First-principles data

Formula & Space group & Case & Method & Remark & Result \\
\hline
Mn3Ni2Si & #227 & - & r²SCAN+SOC & - & Ni orbital moment for magnetization along the a axis 0.011 μB; Ni orbital magnetic moment (spin quantization axis along b) 0.008 μB \\
Sn2Cd3Se2Te3 & #166 & - & r2SCAN & - & electronic DOS in a window of about ±0.2 eV centered on the Fermi energy 0.158 states/eV per atom \\
Sc2TeSe2 & #71 & free holes & r²SCAN+SOC & The undoped crystal's own electrons and holes change the coefficient by 10 μV/K or more up to 10¹⁸ per cm³ at 900 K, and the second set's often at heavier doping and lower temperature too. Those values hang on the gap, and on giving electrons and holes the same relaxation time. r2SCAN usually makes a gap too narrow. HSE06 gives these bands a gap of 1.16 eV & maximum PF/τ at 300 K with a Seebeck coefficient of at least 100 μV/K in magnitude 2.3 ×10¹⁰ W/(m K² s); maximum PF/τ at 600 K with a Seebeck coefficient of at least 100 μV/K in magnitude 21 ×10¹⁰ W/(m K² s) \\
Y7C3OI6 & Pmma & - & r²SCAN+rVV10 & - & g(E_F) 0.24 per eV per atom \\
Ga2AlP3 & #9 & neutral Al on the Ga site (site 1 of 2), 48-atom supercell, elemental reference states & LDA & doubtful: it includes the strain energy of another functional's geometry & defect formation energy -0.45 eV \\
Mg3Ni2Pd & #123 & - & r2SCAN & - & imaginary part of the interband dielectric function at 0.5 eV 58; imaginary part of the interband dielectric function at 0.75 eV 31; imaginary part of the interband dielectric function at 1 eV 23; imaginary part of the interband dielectric function at 1.25 eV 19; imaginary part of the interband dielectric function at 1.5 eV 15; imaginary part of the interband dielectric function at 2 eV 10 \\
Al3P2As & #21 & - & GFN1-xTB (tight binding) & - & bulk modulus K 69 GPa \\
KTi3Sb4Te & #191 & - & r²SCAN+rVV10, with faces that a learned potential relaxed and DFT didn't & - & E_form of a 5 nm particle from MLFF-relaxed slabs not re-relaxed in DFT -0.400 eV per atom \\